* scandium orthoaluminate (ScAlO3) [#185]: r²SCAN total magnetic moment 0.00 μB per formula unit
* Pb2PaO4Cl [#123]: r2SCAN+rVV10 total magnetic moment 0.00 μB per formula unit
* Ba2RuFeO6 [Fm-3m]: r²SCAN (remark: other calculations of this phase find no net moment) total magnetic moment 7.99 μB per formula unit
* TiAuP [#156]: r2SCAN+rVV10 total magnetic moment 0.00 μB per formula unit